Simulation summary

## Br6 Cu2 Os1 (#148)
r2SCAN+rVV10 results
conventional cell volume (hexagonal axes, 27 atoms): 661.8 Å³

## Bi1 Cs1 Ga1 H1 (#156)
DFT (r2SCAN) results
conventional cell volume: 120.4 Å³
number of atoms in the cell: 4

## Ge2 Ti1 (#191)
DFT-PBEsol results
conventional cell volume (3 atoms): 48.15 Å³

## ScAlCO (P63mc)
DFT (r2SCAN) results
conventional cell volume: 92.64 Å³
number of formula units Z: 2

## Lu1 Pd2 Sc1 (#71)
hybrid DFT (HSE06) results
conventional cell volume (Z = 2): 153.8 Å³

## Fe1 In2 Mn1 O6 (#187)
CHGNet 0.3.0 (machine-learned potential) results
conventional cell volume (10 atoms): 122.9 Å³
volume per atom: 12.29 Å³

## B1 N1 Ni1 Np1 (#129)
DFT (r2SCAN) results
conventional cell volume: 92.56 Å³
number of formula units Z: 2

## C2 Lu1 Ta1 (#166)
DFT-PBE results
conventional cell volume (hexagonal axes, 12 atoms): 150.4 Å³
volume per atom: 12.53 Å³

## Cs2SrMgI6 (Fm-3m)
r2SCAN+rVV10 results
conventional cell volume (40 atoms): 1786 Å³

## In4 O3 (#139)
WC results
conventional cell volume (14 atoms): 231.0 Å³

## Mg3 O4 Zn1 (#65)
DFT (r2SCAN) results
conventional cell volume: 150.4 Å³
number of formula units Z: 2
volume per atom: 9.401 Å³

## double perovskite Ba2InTaO6
DFT-PBEsol results
conventional cell volume: 566.9 Å³
number of atoms in the cell: 40
volume per atom: 14.17 Å³

## Ag14ZnSn (Amm2)
DFT (r2SCAN) results
conventional cell volume: 560.3 Å³
number of atoms in the cell: 32
volume per atom: 17.51 Å³

## HfTa3C4 (R-3m)
DFT (r2SCAN) results
conventional cell volume (hexagonal axes): 273.8 Å³
number of atoms in the cell: 24

## Ge1 Sc1 (#225)
PET-MAD-S 1.6 (machine-learned potential) results
conventional cell volume (Z = 4): 168.8 Å³

## Mo1 N2 Zn1 (#186)
r2SCAN+rVV10 results
conventional cell volume: 83.36 Å³
number of atoms in the cell: 8